PET-MAD-S 1.6 (machine-learned potential) run on PbAl2S4 (I422, tetragonal) finished: volume of the unit cell = 325.4 Å³, number of formula units Z = 2, volume per atom = 23.24 Å³
EAM (force field) run on Ta5Fe (P4/mmm, tetragonal) finished: unit cell volume = 99.88 Å³, number of formula units Z = 1, volume per atom = 16.65 Å³
r²SCAN run on YSc2Ge (P4/mmm) finished: unit cell volume = 378.2 Å³, number of atoms in the cell = 16
r²SCAN run on PrZn3As3 (P63/mmc, hexagonal) finished: unit cell volume (Z = 2) = 310.7 Å³
r²SCAN run on Ag2Ga3Al3 (R32, rhombohedral) finished: volume of the unit cell (hexagonal axes) = 407.9 Å³, number of atoms in the cell = 24, volume per atom = 16.99 Å³
r²SCAN run on Na3La2PaS6 (C2/m, monoclinic) finished: unit cell volume = 594.0 Å³, number of atoms in the cell = 24, volume per atom = 24.75 Å³
GGA-PBEsol run on Li2VF6 (P42/mnm, tetragonal) finished: unit-cell volume = 187.5 Å³, number of atoms in the cell = 18
SevenNet-0 (machine-learned potential) run on Cd3In (Pm-3m, cubic) finished: cell volume (Z = 1) = 97.73 Å³, volume per atom = 24.43 Å³
r²SCAN run on In2GaPBi2 (I-4m2) finished: volume of the unit cell = 381.2 Å³, number of formula units Z = 2
GGA-PBE run on KFe2F7 (I4/mmm) finished: cell volume = 274.8 Å³, number of formula units Z = 2
r²SCAN run on ScV2N (Cmmm, orthorhombic) finished: unit cell volume (Z = 2) = 105.0 Å³
GGA-PBEsol run on Ca4H7F (P-43m, cubic) finished: unit-cell volume (12 atoms) = 155.4 Å³, volume per atom = 12.95 Å³
PBE+U run on K2Co3O4 (C2/c, monoclinic) finished: unit-cell volume = 540.4 Å³, number of formula units Z = 4
r²SCAN run on Sc4Rh2AuCu (R-3m) finished: unit cell volume (hexagonal axes) = 417.0 Å³, number of atoms in the cell = 24, volume per atom = 17.37 Å³
GGA-PBEsol run on PbSc2ZrO6 (R32, rhombohedral) finished: unit-cell volume (hexagonal axes, 30 atoms) = 380.0 Å³, volume per atom = 12.67 Å³
PET-OMat-S (machine-learned potential) run on Sn6NO (R-3, rhombohedral) (remark: doubtful: it relaxed to a cell whose proportions differ from the given one's by over 8%) finished: volume of the conventional unit cell (hexagonal axes, 24 atoms) = 534.5 Å³